* C20H26MnN4O12S2 (P-1): DFT-HSE06 computed least direct gap 2.39 eV
* CrTiCl6 (C2/c): DFT-HSE06 computed least direct gap 2.45 eV
* LiY3GeS7 (P63): DFT-HSE06 computed least direct gap 3.15 eV, computed band gap with spin-orbit coupling 3.08 eV
* Mg2In2Se5 (P-3m1): rev-vdW-DF2 computed least direct gap 0.46 eV
* Ca3CrN4 (Pnma): DFT-HSE06 computed least direct gap 2.55 eV, computed band gap with spin-orbit coupling 2.55 eV
* SmPS4 (I41/acd): DFT-HSE06 (remark: 4f levels left out) computed least direct gap 3.28 eV
* BaSCl (Immm): DFT-HSE06 computed least direct gap 3.43 eV
* Na2Cu2PoO6 (C2/m): DFT-r2SCAN computed least direct gap 1.05 eV, computed band gap with spin-orbit coupling 0.95 eV
* Ba3PaZr2O9 (P-3m1): DFT-HSE06 computed least direct gap 1.02 eV
* ringwoodite (Mg2SiO4): DFT-HSE06 computed least direct gap 7.00 eV [experiment: Mg2SiO4 (forsterite, Pnma): band gap = 8.4 eV (single crystal)]
* NaSr3IrO6 (R-3c): DFT-r2SCAN computed least direct gap 0.23 eV, computed band gap with spin-orbit coupling 0.20 eV
* rock-salt RbF: DFT-HSE06 computed least direct gap 7.78 eV, computed band gap with spin-orbit coupling 7.64 eV [experiment: band gap = 10.3 eV (NaCl structure), band gap = 10.35 eV (NaCl structure)]